Computed values

Crystal & Symmetry & Theory & Cell volume [Å³] & Number of formula units Z & Volume per atom [Å³] \\
\hline
Be₂Mg₂STe₃ & P4̄m2 & r²SCAN & 202.4 & 1 & 25.30 \\